Calculated properties

Compound  Symmetry  Theory  Remark  Result
TiInAl2N4  Pm  LDA  another spin order may be lower  magnetic moment per formula unit 0.59 μB
Al3VO6  P2/c  r²SCAN+U  -  total magnetic moment 0.00 μB per formula unit
TlTaB2O6  Cc, no. 9  r²SCAN  -  net moment m per formula unit 0.00 Bohr magnetons
SrSnAs2O6  R-3, no. 148  r²SCAN  -  total magnetic moment per formula unit 0.00 μB
Li-Sr-Mg compound LiSr6Mg23  Fm-3m, no. 225  r²SCAN  -  total magnetic moment per formula unit 0.00 μB
Gd4GaSbS9  Aea2, no. 41  r²SCAN0  in its own antiferromagnetic order  net magnetisation 0.00 μB per formula unit
Cu3Au-type Pt3Ni  -  PBE  not the ground state  total magnetic moment per formula unit 1.41 μB
Ca-Bi compound CaBi3  P6_3/mmc, no. 194  r²SCAN  -  total magnetic moment 0.00 μB per formula unit
Mo2VTe4 (molybdenum vanadium telluride)  P-1, no. 2  PBEsol  -  total magnetic moment 0.00 μB per formula unit
Co2PdNi3  P3m1  LDA  another spin order may be lower  total magnetic moment 5.54 μB per formula unit
trirutile CoTa2O6  -  HSE06  -  magnetic moment 0.00 μB/formula unit
NbGaSi (niobium gallium silicide)  C2/c, no. 15  r²SCAN  -  net moment 0.00 μB/formula unit
La4SeSI4  R-3m, no. 166  r²SCAN+D4  -  total magnetic moment 0.00 μB per formula unit
CuSeF  P-1, no. 2  r²SCAN  -  net magnetic moment 0.00 μB/formula unit
Ca-Mn-Bi compound CaMn2Bi2  P2_1/m, no. 11  optB86b-vdW  not the ground state  magnetic moment 6.63 μB/formula unit
Hf-Ru-Pb compound Hf2RuPb  P4/nmm, no. 129  r²SCAN  -  net moment 0.00 μB/formula unit